## As1 Pd4 S7 (P1)
r2SCAN results
unit cell volume: 224.9 Å³
number of atoms in the cell: 12
volume per atom: 18.74 Å³

## fluorite CdF2 (Fm-3m)
r²SCAN+D4 results
unit cell volume (Z = 4): 155.4 Å³

## strontium gallium sulfide SrGa2S4 (Cccm)
r²SCAN+rVV10 results
unit cell volume (28 atoms): 654.1 Å³

## AuAgNi6In4 intermetallic (P3m1)
MACE-MPA-0 (machine-learned potential) results
unit-cell volume: 184.6 Å³
number of formula units Z: 1

## Pd4Pt4SiGe3 (I4mm)
PBEsol results
cell volume V (24 atoms): 369.1 Å³

## Ga3 Mn1 N20 O56 (P1)
r²SCAN+rVV10 results
unit cell volume: 975.2 Å³
number of atoms in the cell: 80

## Cu2 Hg1 Si1 Te4 (Ama2)
PET-OMat-S+D3(BJ) (machine-learned potential) results
volume of the unit cell (Z = 4): 880.2 Å³

## NbWMo intermetallic (P3m1)
r²SCAN+SOC results
volume of the unit cell: 49.17 Å³
number of formula units Z: 1

## BaZrSe3 (I4/mcm)
PET-MAD-S 1.6 (machine-learned potential) results
unit cell volume: 569.3 Å³
number of atoms in the cell: 20
volume per atom: 28.46 Å³

## titanium ruthenium nickel silicide Ti2RuNi2Si5 (P4mm)
r²SCAN+rVV10 results
unit-cell volume: 126.1 Å³
number of atoms in the cell: 10
volume per atom: 12.61 Å³

## barium tungsten oxide Ba4W3O12 (R-3m)
r²SCAN+rVV10 results
cell volume V (hexagonal axes): 786.0 Å³
number of atoms in the cell: 57
volume per atom: 13.79 Å³

## Na2Y2Cd3 intermetallic (I4/mmm)
r²SCAN+rVV10 results
volume of the unit cell: 376.6 Å³
number of atoms in the cell: 14